Compound & Space group & Case & Functional & Remark & Result \\
\hline
monoclinic ordered Sc2Se0.5S2.5 & C2/m, monoclinic & S_i, growth conditions most conducive to defect formation & r²SCAN with HSE06 band edges & further charges may be stable & formation energy E_f of the defect with charge 0 for a Fermi level at the top of the valence band 1.34 eV \\
orthorhombic MgBeO2 & Pna21, orthorhombic & Al_Be, growth conditions most conducive to defect formation & r²SCAN with HSE06 band edges & further charges may be stable & formation energy E_f of the defect with charge +1 for a Fermi level at the top of the valence band -4.41 eV \\
delafossite AgScO2 & R-3m, rhombohedral & Zr_Sc, reservoirs: phases into which the host would decompose & r²SCAN with HSE06 band edges & further charges may be stable & formation energy E_f of the defect with charge +1 for a Fermi level at the top of the valence band -0.74 eV; formation energy E_f of the defect with charge -1 for a Fermi level at the top of the valence band 5.63 eV \\
triclinic PtSi3P2 & P1, triclinic & V_P, Wyckoff 1a (0.94, 0.56, 0.6), at the chemical potential limit that most favors the defect & r²SCAN with HSE06 band edges & - & formation energy E_f of the defect with charge +1 for a Fermi level at the top of the valence band 2.23 eV; formation energy E_f of the defect with charge 0 for a Fermi level at the top of the valence band 2.55 eV; formation energy E_f of the defect with charge -1 for a Fermi level at the top of the valence band 3.11 eV \\
Sr(NO3)2 & Pa-3 & S on O's site, in equilibrium with the phases into which the crystal would decompose & r²SCAN with HSE06 band edges & further charges may be stable & formation energy E_f of the defect with charge +2 for a Fermi level at the top of the valence band 6.58 eV; formation energy E_f of the defect with charge +1 for a Fermi level at the top of the valence band 7.81 eV; formation energy E_f of the defect with charge 0 for a Fermi level at the top of the valence band 9.01 eV \\
monoclinic BiMgVO5 & P21/c, monoclinic & Sn_Bi, growth conditions most conducive to defect formation & r²SCAN with HSE06 band edges & further charges may be stable & formation energy E_f of the defect with charge +1 for a Fermi level at the top of the valence band -0.96 eV; formation energy E_f of the defect with charge 0 for a Fermi level at the top of the valence band 1.49 eV; formation energy E_f of the defect with charge -1 for a Fermi level at the top of the valence band 3.90 eV \\
tetragonal Ba2CaWO6 & I4/m, tetragonal & F_O, Wyckoff position 8h (0.24, 0.3, 0), at the chemical potential limit most favourable to the defect & r²SCAN with HSE06 band edges & further charges may be stable & formation energy E_f of the defect with charge +1 for a Fermi level at the top of the valence band -2.94 eV; formation energy E_f of the defect with charge 0 for a Fermi level at the top of the valence band 0.85 eV \\
PdGeO4 & C2/m & Sm on Pd's site, in equilibrium with the phases into which the crystal would decompose & r²SCAN+rVV10 with HSE06 band edges & - & formation energy E_f of the defect with charge -1 for a Fermi level at the top of the valence band 5.03 eV \\
tetragonal TbBi2O4Br & P4/mmm, tetragonal & Br_O, growth conditions most conducive to defect formation & r²SCAN with HSE06 band edges & - & formation energy E_f of the defect with charge +1 for a Fermi level at the top of the valence band 0.94 eV; formation energy E_f of the defect with charge 0 for a Fermi level at the top of the valence band 3.20 eV \\
monoclinic AgInTeSe & Cc, monoclinic & Pm_Ag, growth conditions most conducive to defect formation & r²SCAN+rVV10 with HSE06 band edges & further charges may be stable & formation energy E_f of the defect with charge +2 for a Fermi level at the top of the valence band 1.23 eV; formation energy E_f of the defect with charge 0 for a Fermi level at the top of the valence band 2.99 eV \\
Ca3AsCl3 & Pm-3m & O on Cl's site, in the growth that favours it most & r²SCAN+rVV10 with HSE06 band edges & further charges may be stable & formation energy E_f of the defect with charge 0 for a Fermi level at the top of the valence band 2.32 eV; formation energy E_f of the defect with charge -1 for a Fermi level at the top of the valence band 2.88 eV \\
monoclinic Bi2O3 & P21/c, monoclinic & Mg_Bi, 4e (0.07, 0.13, 0.16), under optimal growth conditions for forming this defect & r²SCAN with HSE06 band edges & further charges may be stable & formation energy E_f of the defect with charge +1 for a Fermi level at the top of the valence band 0.91 eV; formation energy E_f of the defect with charge -1 for a Fermi level at the top of the valence band 2.49 eV \\
tetragonal BaSr2GaO4F & I4/mcm, tetragonal & La_Sr, growth conditions most conducive to defect formation & r²SCAN with HSE06 band edges & - & formation energy E_f of the defect with charge +1 for a Fermi level at the top of the valence band -3.05 eV; formation energy E_f of the defect with charge -1 for a Fermi level at the top of the valence band 7.31 eV \\
triclinic ordered PbZr0.75Ti0.25O3 & P1, triclinic & Tl_Pb, Wyckoff 1a (0.24, 0.5, 0.74), at the chemical potential limit that most favors the defect & r²SCAN with HSE06 band edges & - & formation energy E_f of the defect with charge +1 for a Fermi level at the top of the valence band 0.04 eV; formation energy E_f of the defect with charge -1 for a Fermi level at the top of the valence band 1.82 eV \\
In3AsP2 & Cc & Se on P's site, site 4a at 0.38 0.42 0.13, in the growth that favours it most & r²SCAN+rVV10 with HSE06 band edges & - & formation energy E_f of the defect with charge +1 for a Fermi level at the top of the valence band -0.74 eV; formation energy E_f of the defect with charge 0 for a Fermi level at the top of the valence band 0.32 eV \\
trigonal ordered MoSe1.5S0.5 & P3m1, trigonal & Se_i, growth conditions most conducive to defect formation & r²SCAN+rVV10 with HSE06 band edges & - & formation energy E_f of the defect with charge +1 for a Fermi level at the top of the valence band 3.45 eV; formation energy E_f of the defect with charge 0 for a Fermi level at the top of the valence band 3.73 eV; formation energy E_f of the defect with charge -1 for a Fermi level at the top of the valence band 4.88 eV; formation energy E_f of the defect with charge -2 for a Fermi level at the top of the valence band 5.75 eV \\
Rb2PtCl6 & Fm-3m & interstitial Cl, in the growth that favours it most & r²SCAN+rVV10 with HSE06 band edges & - & formation energy E_f of the defect with charge +1 for a Fermi level at the top of the valence band 0.92 eV; formation energy E_f of the defect with charge 0 for a Fermi level at the top of the valence band 2.86 eV; formation energy E_f of the defect with charge -1 for a Fermi level at the top of the valence band 4.19 eV \\
rhombohedral RbPt2S3 & R-3m, rhombohedral & F_S, growth conditions most conducive to defect formation & r²SCAN with HSE06 band edges & - & formation energy E_f of the defect with charge +1 for a Fermi level at the top of the valence band 1.30 eV; formation energy E_f of the defect with charge 0 for a Fermi level at the top of the valence band 2.35 eV; formation energy E_f of the defect with charge -1 for a Fermi level at the top of the valence band 4.02 eV \\
cubic BiRhSe & P213, cubic & V_Bi, growth conditions most conducive to defect formation & r²SCAN with HSE06 band edges & - & formation energy E_f of the defect with charge +3 for a Fermi level at the top of the valence band 2.56 eV; formation energy E_f of the defect with charge +2 for a Fermi level at the top of the valence band 2.10 eV; formation energy E_f of the defect with charge +1 for a Fermi level at the top of the valence band 2.15 eV; formation energy E_f of the defect with charge 0 for a Fermi level at the top of the valence band 2.61 eV \\
MgInAlTe4 & I-4 & In on Mg's site, in the growth that favours it most & r²SCAN+rVV10 with HSE06 band edges & - & formation energy E_f of the defect with charge +1 for a Fermi level at the top of the valence band -1.11 eV; formation energy E_f of the defect with charge -1 for a Fermi level at the top of the valence band 2.69 eV \\
chalcopyrite AgAlSe2 & I-42d, tetragonal & Br_Se, growth conditions most conducive to defect formation & r²SCAN with HSE06 band edges & further charges may be stable & formation energy E_f of the defect with charge +1 for a Fermi level at the top of the valence band -0.28 eV; formation energy E_f of the defect with charge -1 for a Fermi level at the top of the valence band 4.60 eV \\
monoclinic ordered In0.125Ga0.875N & Cm, monoclinic & N_i, reservoirs: phases into which the host would decompose & r²SCAN with HSE06 band edges & - & formation energy E_f of the defect with charge +2 for a Fermi level at the top of the valence band 1.83 eV; formation energy E_f of the defect with charge 0 for a Fermi level at the top of the valence band 3.94 eV; formation energy E_f of the defect with charge -1 for a Fermi level at the top of the valence band 6.38 eV \\
gamma-Ca2SiO4 & - & P_Si, growth conditions most conducive to defect formation & r²SCAN with HSE06 band edges & - & formation energy E_f of the defect with charge +1 for a Fermi level at the top of the valence band -3.68 eV; formation energy E_f of the defect with charge -1 for a Fermi level at the top of the valence band 6.37 eV \\
α-Bi2Ti4O11 & - & Bi_Ti, 8f site at (0.15, 0.26, 0.02), most favorable growth conditions for the defect & r²SCAN with HSE06 band edges & - & formation energy E_f of the defect with charge +1 for a Fermi level at the top of the valence band 0.09 eV; formation energy E_f of the defect with charge 0 for a Fermi level at the top of the valence band 2.27 eV; formation energy E_f of the defect with charge -1 for a Fermi level at the top of the valence band 3.67 eV \\